Simulation summary

Task: estimate the HISS result for Ga2CaSi2 (P63/mmc) (remark: doubtful).
Answer: D(E) averaged from about 0.2 eV below to about 0.2 eV above E_F 0.271 states/eV per atom

Task: estimate the HSE result for Pt4Ta (I4/m).
Answer: ΔH_f -0.69 eV/atom

Q: What does r2SCAN+rVV10 give for CuCsPS3 (P21/c)?
A: The E_above_hull is 0.0 meV atom⁻¹, the cohesive energy per atom is 3.73 eV/atom and the volumetric mass density is 3.58 g/cc.

Task: estimate the r²SCAN result for Ni2Ir (I4/mmm).
Answer: hyperbolic bandwidth 0.00 eV and mean imaginary dielectric constant ε₂ due to interband transitions at wavelengths of 800 to 2500 nm 64

Task: estimate the r2SCAN with spin–orbit coupling result for holes in β-As2Te3 (R-3m) (remark: The undoped crystal's own electrons and holes change the coefficient by 10 μV/K or more up to 10¹⁸ per cm³ at 300 K, up to 10¹⁹ at 600 K and up to 10²⁰ at 900 K, and the second set's often at heavier doping and lower temperature too. Those values, of which some even have their sign reversed, hang on the gap, and on giving electrons and holes the same relaxation time. r2SCAN usually makes a gap too narrow. HSE06 gives these bands a gap of 0.38 eV).
Answer: thermoelectric power at 300 K and a carrier density of 1e+18 cm⁻³ 414 μV/K, thermoelectric power at 300 K and a carrier density of 1e+19 cm⁻³ 257 μV/K, thermoelectric power at 300 K and a carrier density of 1e+20 cm⁻³ 108 μV/K and thermoelectric power at 300 K and a carrier density of 1e+21 cm⁻³ 48 μV/K

Q: What does r2SCAN+rVV10 give for C3H6NNaO4 (P21/c)?
A: The first-neighbor distance r(O–H) is 0.98 Å, the first-neighbor distance r(C–H) is 1.09 Å, the first-neighbor distance r(C–O) is 1.26 Å, the first-neighbor distance r(C–N) is 1.28 Å and the first-neighbor distance r(Na–O) is 2.35 Å.

Task: estimate the r2SCAN+rVV10 result for ReBr2Cl3 (P-1).
Answer: Re magnetic moment 1.20 Bohr magnetons

Task: estimate the r2SCAN+rVV10 with HSE06 band edges result for interstitial Te in TeSe2 (R-3m) (remark: further charges may be stable).
Answer: (+3/+4) transition level above the valence band 0.39 eV, (+3/+4) transition level below the conduction band 0.02 eV, (+2/+3) triple donor level above the valence band 0.40 eV, (+2/+3) triple donor level below the conduction band 0.01 eV, (+1/+2) double donor level above the valence band 0.40 eV and (+1/+2) double donor level below the conduction band 0.00 eV

Q: What does HSE give for a pair made of an interstitial H atom and a La substitutional on Ca in calcium fluoride (CaF2) (Fm-3m) (remark: La_Ca–H_i(+2) is lower with its parts further apart)?
A: The total spin moment for q = +2 is 0 Bohr magnetons.

Q: What does r2SCAN+U shifted to the HSE06 gap give for UErCa2O6 (R3) (remark: 4f levels left out)?
A: The E_onset (direct absorption, α = 1/μm) is 4.29 eV, the calculated E_onset − E_g is 0.23 eV, the E_onset (direct absorption, α = 10/μm) is 5.70 eV, the direct absorption coefficient at 589 nm is 0.00 per μm and the ideal solar cell efficiency η (thickness L = 0.5 μm, direct absorption) is 0.0 %.

Task: estimate the r2SCAN with HSE06's shift result for a-Te-Se-P-Ge (35 at.% Se, 15 at.% P and 5 at.% Ge, balance Te) (remark: a learned potential made the glass).
Answer: refractive index n at λ = 1550 nm 3.920

Q: What does HSE give for Hf8Ge15RuO48 (P1)?
A: The calculated E_g (with SOC) is 3.04 eV.

Task: estimate the r2SCAN+rVV10 result for the (110) surface of SnHgCu2Te3S (Cm) (top layer Te, then Cu and, on the other side, top layer Hg, then Te).
Answer: mean specific surface energy 0.53 J m⁻² and mean surface stress (f_xx + f_yy)/2 (tension positive) 0.7 N/m

Q: What does r²SCAN give for alpha-cristobalite aluminum phosphate?
A: The m_e* is 0.55 m_0.

Q: What does PET-OMat-S (machine-learned potential) give for Ni12AlSi3 (P4/mmm) (+3% uniaxial strain along [001])?
A: The E(ε) − E(0) is 5.836 meV atom⁻¹ and the uniaxial stress (tension positive) is 5.882 GPa.

Q: What does r²SCAN give for Ca3GeN (Pm-3m)?
A: The magnetization M is 0.11 μB per atom.

Q: What does PET-OMat-S (machine-learned potential) give for NiSr2Si3 (P-62m)?
A: The elastic constant C44 is 26.95 GPa, the VRH Poisson's ratio is 0.271, the longitudinal wave speed c_L in a polycrystal is 4.770 km/s, the polycrystalline shear wave velocity is 2.673 km/s and the Debye temperature from elastic constants is 315.3 K.

Q: What does HSE give for the (101) surface of Be2BaN2 (I4/mcm) (slab thickness = 9.3 Å)?
A: The calculated lowest direct band-gap energy E_dir is 2.654 eV.

Task: estimate the r2SCAN+rVV10 result for α-GaF3(01-12) with a tetragonal NbPd3(101) overlayer.
Answer: shortest distance across the interface 2.14 Å and interfacial dipole -3.62 eV

Task: estimate the r2SCAN+D3(BJ) result for ordered ZnS0.6Se0.2Te0.2 (Imm2).
Answer: m_e* 0.17 m_0

Q: What does r²SCAN give for Ga3Pd5 (Pbam)?
A: The ρ_ph(300 K) along the best-conducting direction (r2SCAN, SOC-corrected where applicable) is 29.65 μΩ·cm.

Q: What does r²SCAN give for AuCuLaSi2 (I-4m2)?
A: The N_5d(E_F) of La in states/(eV·La atom) is 0.37, the N_4f(E_F) of La in states/(eV·La atom) is 0.080, the N_3d(E_F) of Cu in states/(eV·Cu atom) is 0.10, the N_5d(E_F) of Au in states/(eV·Au atom) is 0.077 and the N_3p(E_F) of Si in states/(eV·Si atom) is 0.25.

Q: What does r²SCAN give for CuFeMn2N (P4/mmm)?
A: The mean imaginary dielectric constant ε₂ due to interband transitions at wavelengths of 800 to 2500 nm is 24.

Task: estimate the r²SCAN result for IrAgO4 (P-1).
Answer: Pugh ratio (K/G) 2.52, longitudinal wave speed c_L 4.16 km/s, S-wave velocity V_S 2.12 km/s, v_m 2.38 km/s, Debye temperature (Θ_D) 307 K and minimum phonon thermal conductivity 0.88 W/(m·K)

Q: What does r2SCAN+rVV10 give for Ag2Ba2Se3 (C2/m)?
A: The electron mass parallel to the b-axis is 0.21 m_0, the effective mass m_n* for electrons 20° away from [101] is 0.23 m_0 and the effective mass m_n* for electrons 5° away from [10−1] is 0.29 m_0.

Q: What does r2SCAN+rVV10 with HSE06 band edges give for a N substitutional on O in AgCsO (I4/mmm) (under the most favorable growth conditions for the defect)?
A: The defect formation energy of the 0 charge state for E_F at the valence band edge is 3.46 eV and the defect formation energy of the -1 charge state for E_F at the valence band edge is 5.76 eV.

Task: estimate the r2SCAN+rVV10 with HSE06 band edges result for F on Se's site in CdZnSe2 (Cm) (site 2a at 0.44 0 0.79, in the growth that favours it most).
Answer: defect formation energy of the +1 charge state for E_F at the valence band edge 0.00 eV, defect formation energy of the 0 charge state for E_F at the valence band edge 1.62 eV and defect formation energy of the -1 charge state for E_F at the valence band edge 3.01 eV

Task: estimate the r²SCAN result for Zn2MgBa (R3m) (under uniaxial strain of +2% in the [0001] direction, other dimensions fixed).
Answer: D(E) averaged from about 0.2 eV below to about 0.2 eV above E_F 0.704 states/eV per atom, mean Fermi speed 4.209 10⁵ m/s, E(ε) − E(0) 1.737 meV atom⁻¹ and uniaxial stress (tension positive) 0.942 GPa

Task: estimate the r2SCAN+rVV10 result for Tb2Tl3SbSe6 (C2/m).
Answer: ΔH_f -1.20 eV/atom

Q: What does r²SCAN give for Mg2Ge3O8 (P4332)?
A: The volumetric mass density is 4.67 g/cc, the energy relative to the most stable decomposition products is 47 meV atom⁻¹ and the cohesive energy per atom is 5.09 eV/atom.

Q: What does HSE give for a Si substitutional on Sb in IrSbTe (P213) (1/8 substitution)?
A: The calculated widest band gap in the vicinity of the Fermi level is 1.145 eV and the calculated energy gap between occupied and unoccupied states is 0.000 eV.

Q: What does r2SCAN+rVV10 give for vanadium(110)/zinc aluminate (001) (spinel type) (remark: this method failed a lab check: a work of adhesion's change between two substrates)?
A: The ideal work of separation is 1.72 J m⁻², the W_adh (upper limit 2 × metal surface energy) is 1.72 J m⁻² and the equilibrium wetting angle θ_eq is 114 degrees.